Computed values

We ran r²SCAN on Sr2Rh2ZnGa (Ibam) and found that its formation energy from the elements is -0.47 eV/atom. When MgAgSn (I4/mmm) is calculated with r²SCAN, the formation energy from the elements is -0.07 eV/atom. When RaAmTa2O7 (Immm) is calculated with r²SCAN, the formation energy from the elements is -3.23 eV/atom. When YGa4 (Imma) is calculated with PET-OMat-S (machine-learned potential), the formation energy from the elements is -0.42 eV/atom.